Computed values

Calculations on the nickel vanadium telluride NiV$_{2}$Te$_{4}$ (C2/m, no. 12) with r2SCAN yield a ΔH$_{f}$ of -0.42 eV/atom.